Sc6GeSb2Se3 (space group C2/m) was studied in r2SCAN, where its optical reflectivity R at 450 nm equals 38 %, its optical reflectivity R at 550 nm equals 38 %, its optical reflectivity R at 633 nm equals 38 % and its optical reflectivity R at 650 nm equals 38 %. Within r2SCAN, orthorhombic MgRu2Si (space group Cmcm) is found to have an optical reflectivity R at 450 nm of 54 %, an optical reflectivity R at 550 nm of 58 %, an optical reflectivity R at 633 nm of 60 % and an optical reflectivity R at 650 nm of 60 %. Within r2SCAN, tetragonal MoFeRhPt (space group I-4m2) is found to have an optical reflectivity R at 450 nm of 62 %, an optical reflectivity R at 550 nm of 61 %, an optical reflectivity R at 633 nm of 61 % and an optical reflectivity R at 650 nm of 61 %. hexagonal Zr6PdTe2 (space group P-62m) was studied in r2SCAN, where its optical reflectivity R at 450 nm equals 49 %, its optical reflectivity R at 550 nm equals 56 %, its optical reflectivity R at 633 nm equals 56 % and its optical reflectivity R at 650 nm equals 56 %. monoclinic AgTeSe3 (space group C2/m) was studied in r²SCAN+rVV10, where its optical reflectivity R at 450 nm equals 59 %, its optical reflectivity R at 550 nm equals 58 %, its optical reflectivity R at 633 nm equals 56 % and its optical reflectivity R at 650 nm equals 56 %. tetragonal La2Pd2Pt4P (space group I4/mmm) was studied in r2SCAN, where its optical reflectivity R at 450 nm equals 47 %, its optical reflectivity R at 550 nm equals 44 %, its optical reflectivity R at 633 nm equals 49 % and its optical reflectivity R at 650 nm equals 51 %. WTe2 (space group C2/m) was studied in r²SCAN+rVV10, where its optical reflectivity R at 450 nm equals 41 %, its optical reflectivity R at 550 nm equals 38 %, its optical reflectivity R at 633 nm equals 36 % and its optical reflectivity R at 650 nm equals 35 %. Within r2SCAN, monoclinic CaMg9Ni3 (space group C2/m) is found to have an optical reflectivity R at 450 nm of 71 %, an optical reflectivity R at 550 nm of 70 %, an optical reflectivity R at 633 nm of 66 % and an optical reflectivity R at 650 nm of 65 %.